Tl2RhW3O12 (space group C2/m) by DFT-r2SCAN => mean atomic volume 14.9 A^3/atom
Mn2Co3Sn (space group Cmmm) by DFT-r2SCAN => mean atomic volume 12.7 A^3/atom
Sc2MgMn (space group P4/mmm) by DFT-r2SCAN => mean atomic volume 21.4 A^3/atom
B4C (space group Cm) by LAK => mean atomic volume 7.3 A^3/atom